{"formula": "Al3S4", "sg": "Fd-3m", "xc": "OFR2", "unit cell volume (Z = 8) [Å³]": 1001}
{"formula": "PbTi2SnO6", "sg": "R3", "xc": "r2SCAN+rVV10", "unit cell volume (hexagonal axes) [Å³]": 458.7, "number of formula units Z": 3, "volume per atom [Å³]": 15.29}